Calculated properties

| Compound | Symmetry | System | Theory | Remark | Result |
|---|---|---|---|---|---|
| Ni3P | P1, no. 1 | sulfur atom occupying a phosphorus lattice site (S_P), 1-in-8 replacement | r2SCAN | doubtful: the average over energy may be far from the value at the Fermi level itself, and can even change the other way | density of states N(E) averaged over approximately E_F ± 0.4 eV 0.620 states/eV per atom |
| NbWS4 | P2/m, no. 10 | - | HSE06+D3(BJ) | - | density of states N(E) averaged over approximately E_F ± 0.4 eV 0.357 states/eV per atom; maximum zone-centre phonon frequency ω_max of the modelled cell 438.8 cm^-1 |
| FeRuGa | Cm, no. 8 | - | HSE06 | not the ground state | density of states N(E) averaged over approximately E_F ± 0.4 eV 0.373 states/eV per atom; electron spin polarization in an energy window around E_F -20.40 %; largest atomic spin magnetic moment 3.227 μB |
| Hf4BN3 | Pm-3m | - | SG4 | - | density of states N(E) averaged over approximately E_F ± 0.4 eV 0.270 states/eV per atom |
| Hf3Zr3PtPd | R-3, no. 148 | superlattice, 2/2 stacking | HSE06 | - | density of states N(E) averaged over approximately E_F ± 0.4 eV 0.750 states/eV per atom |
| Pd5Pb7 | I4mm, no. 107 | using the Pd5Sn7 cell parameters | vdW-DF | - | density of states N(E) averaged over approximately E_F ± 0.4 eV 0.419 states/eV per atom |
| FeSi2 | P4/mmm, no. 123 | manganese atom occupying a silicon lattice site (Mn_Si), 1-in-16 replacement | PBEsol | - | density of states N(E) averaged over approximately E_F ± 0.4 eV 0.403 states/eV per atom; electron spin polarization in an energy window around E_F 6.27 %; total magnetic moment per cell 3.908 μB; largest atomic spin magnetic moment 2.927 μB |
| Pt5SSe8Te | P3m1, no. 156 | biaxially strained by +2.25% in the (0001) plane, cell otherwise fixed | vdW-DF2 | - | density of states N(E) averaged over approximately E_F ± 0.4 eV 0.281 states/eV per atom |